Computed values

1. tetragonal AgSr2O4 in I4/mmm: PBEsol unit cell volume (Z = 2) 199.1 Å³
2. monoclinic OsZnO4 in P2/c: r2SCAN unit cell volume (12 atoms) 130.4 Å³
3. tetragonal ZnMoSb in I4mm: LDA unit cell volume 98.17 Å³, number of formula units Z 2
4. Pb3HfTiMnO9 in P3m1: PBEsol unit cell volume 184.1 Å³, number of formula units Z 1
5. tetragonal CuNi6Fe in P4/mmm: PBEsol unit cell volume (8 atoms) 84.61 Å³
6. monoclinic InCuAgTe3 in Cm: PBEsol unit cell volume 355.5 Å³, number of atoms in the cell 12, volume per atom 29.62 Å³
7. cubic ordered LiAl0.75Ga0.25C in P-43m: LDA unit cell volume 113.6 Å³, number of atoms in the cell 12, volume per atom 9.469 Å³
8. rhombohedral ZnCuIrEu in R3m: HSE06 unit cell volume (hexagonal axes, Z = 3) 250.0 Å³, volume per atom 20.83 Å³
9. cubic Al2Pd in Fm-3m: r2SCAN+SOC unit cell volume 205.6 Å³, number of atoms in the cell 12
10. hexagonal Sn3NiPt2La3 in P-62m: PET-OMat-S (machine-learned potential) unit cell volume 212.4 Å³, number of formula units Z 1
11. tetragonal In3NaP2S2 in P-4m2: HSE06 unit cell volume 211.2 Å³, number of formula units Z 1, volume per atom 26.40 Å³
12. AgHgAsS3 in Cc: PBE unit cell volume (Z = 4) 567.2 Å³
13. cubic InNbRh2 in Fm-3m: PBE unit cell volume (16 atoms) 265.1 Å³
14. monoclinic GaLaTe2 in P21/m: HSE06+D3 unit cell volume 221.3 Å³, number of atoms in the cell 8
15. Mg8AlSb7F40 in P1: r2SCAN unit cell volume 752.6 Å³, number of atoms in the cell 56, volume per atom 13.44 Å³
16. monoclinic Ac7K4Cl25 in Pm: HSEsol unit cell volume 1033 Å³, number of formula units Z 1, volume per atom 28.69 Å³
17. Hf2TiNi2 in P4/mbm: r2SCAN unit cell volume 163.1 Å³, number of formula units Z 2, volume per atom 16.31 Å³
18. monoclinic KSeBiS in Cm: HSE06 (remark: doubtful: this method may have relaxed the cell to another structure than the given one) unit cell volume 269.8 Å³, number of formula units Z 2
19. cubic OsGe in P213: LDA unit cell volume 115.6 Å³, number of atoms in the cell 8, volume per atom 14.45 Å³
20. wurtzite CdSe in P63mc: BLYP unit cell volume (Z = 2) 126.2 Å³
21. monoclinic Rb2Be3C4N8 in C2: r2SCAN unit cell volume (Z = 2) 494.4 Å³
22. monoclinic AsTe2 in C2/m: r2SCAN+D4 unit cell volume 365.5 Å³, number of atoms in the cell 12, volume per atom 30.46 Å³
23. YAlN2 in P4/mmm: PBEsol unit cell volume (4 atoms) 47.69 Å³
24. monoclinic SnHgAg2Se3Te in Cm: PBEsol unit cell volume 458.6 Å³, number of formula units Z 2
25. trigonal Ti3SrBa2O9 in P-3m1: rigid-ion Morse (force field) unit cell volume (15 atoms) 188.7 Å³, volume per atom 12.58 Å³
26. A15 AuV3 in Pm-3n: vdW-DF-cx unit cell volume 112.5 Å³, number of atoms in the cell 8, volume per atom 14.07 Å³
27. trigonal RhCs2F6 in P-3m1: r2SCAN unit cell volume 166.7 Å³, number of formula units Z 1
28. In2GaAlSe6 in R3: MACE-MPA-0 (machine-learned potential) unit cell volume (hexagonal axes) 725.5 Å³, number of atoms in the cell 30
29. A15 Cr3Ga in Pm-3n: OFR2 unit cell volume (8 atoms) 93.60 Å³
30. GaAlS2 in P-6m2: HSE06+D3 unit cell volume 176.2 Å³, number of formula units Z 2
31. hexagonal Ag2BaGe3 in P6/mmm: PBEsol unit cell volume (6 atoms) 129.6 Å³
32. trigonal Cu3Ti2Ta2 in P3m1: LDA unit cell volume (Z = 1) 97.94 Å³